[r2SCAN+rVV10] tetragonal Ba4P2Te [I-42d, No. 122]: net magnetic moment = 0.00 μB/formula unit
[r²SCAN] triclinic Ca17AgMo5TcO36 [P1, No. 1]: total spin moment = 0.00 μB/formula unit
[r²SCAN] rhombohedral Na2MnCl6 [R-3, No. 148]: magnetic moment = 0.00 μB per formula unit
[MS1] tetragonal Co4CuAl3 [P4mm, No. 99] (remark: another spin order may be lower): total spin moment = 5.43 μB/formula unit
[r²SCAN] tetragonal ZrNi2Si2 [I4/mmm, No. 139]: magnetic moment = 0.00 μB per formula unit
[PBEsol] tetragonal RuRh2Co2 [I4/mmm, No. 139] (remark: another spin order may be lower): M_tot = 3.55 μB per formula unit
[r²SCAN] monoclinic Na2ZnCoO4 [Pc, No. 7]: net moment = 0.00 μB/formula unit
[r²SCAN] orthorhombic Sc11Pt4Al9 [Cmmm, No. 65]: magnetic moment = 0.00 μB per formula unit